Computed values

With PET-MAD-S 1.6 (machine-learned potential), we obtain for orthorhombic AlWN3 (Pmc21) a volume of the conventional unit cell (10 atoms) of 124.6 Å³ and a volume per atom of 12.46 Å³.